Computed values

[DFT-r2SCAN] Sc2AuC in P63/mmc, hexagonal: ρλ figure of merit along the worst transport axis = 70.7 ×10⁻¹⁶ Ω m²
[DFT-HSE06] NaBaAsF6 in P312, trigonal: calculated electronic band gap = 5.91 eV
[HSE06+SOC] In0.3125Al0.0625Ga0.625P/In0.0625Ga0.9375As0.0625P0.9375 on AlP(001): ΔEc (In0.0625Ga0.9375As0.0625P0.9375 relative to In0.3125Al0.0625Ga0.625P) = 0.085 eV, ΔEv (In0.3125Al0.0625Ga0.625P relative to In0.0625Ga0.9375As0.0625P0.9375) = 0.026 eV, calculated bandgap of In0.3125Al0.0625Ga0.625P = 2.052 eV, calculated bandgap of In0.0625Ga0.9375As0.0625P0.9375 = 2.163 eV
[DFT-r2SCAN] Nb2WO8 in Pmmn, orthorhombic: formation energy = -2.67 eV per atom
[r2SCAN+rVV10] glassy Si35.1Ba8.2O13N43.6 (remark: a learned potential made the glass): material density = 3.61 g/cc
[DFT-r2SCAN] antiperovskite Co3ZnN: B0 = 218 GPa
[vdW-DF-cx] Na2PdSe2 in Cmc21, orthorhombic: atomic volume = 22.5 Å3/atom
[r2SCAN+rVV10] ScAlN2 (100) [wurtzite (11-20)] with a Ba3MgNb2O9 (0001) overlayer: ideal work of separation (W_sep) = 1.41 J/m², shortest distance across the interface = 1.85 Å, potential step due to the interface dipole = -2.95 eV
[DFT-r2SCAN] Y2PdGa (100) in P21/m, monoclinic, terminated by Pd over Y: surface energy = 1.30 J/m²
[r2SCAN+rVV10 with HSE06 band edges] α-GeTe in R3m, interstitial Ru: charge-state transition level (+/0) referenced to the VBM = 0.00 eV, charge-state transition level (+/0) under the CBM = 0.72 eV, charge-state transition level (0/−) referenced to the VBM = 0.37 eV, charge-state transition level (0/−) under the CBM = 0.36 eV, charge-state transition level (−/2−) referenced to the VBM = 0.43 eV, charge-state transition level (−/2−) under the CBM = 0.29 eV
[r2SCAN with HSE06 band edges] AgAl3As2Se2 in P-4m2, tetragonal, magnesium replacing aluminum, crystallographic site 2f, (x, y, z) = (0.5, 0.5, 0.26): charge-state transition level (0/−) referenced to the VBM = 0.14 eV, charge-state transition level (0/−) under the CBM = 1.92 eV
[DFT (LDA)] HfFeSb in P63mc, hexagonal: calculated electronic band gap = 0.00 eV
[DFT-r2SCAN] YPt2Ag in P4/mmm, tetragonal: Vzz(Y) = -4.20 ×10²¹ V/m², (Vxx − Vyy)/Vzz at the Y site = 0.00, Vzz(Ag) = -7.38 ×10²¹ V/m², (Vxx − Vyy)/Vzz at the Ag site = 0.00
[DFT-r2SCAN] La3Ag9Au2 in Immm, orthorhombic: density of states at the Fermi energy = 0.50 per eV per atom
[r2SCAN+rVV10] cubic ZrO2 (110) with a TaB2 (10-11) overlayer, fit 2: shortest distance across the interface = 1.99 Å, potential step due to the interface dipole = 1.83 eV
[r2SCAN+U+rVV10] α-VO(SO4) in P4/n: net spin moment = 0.14 μB per atom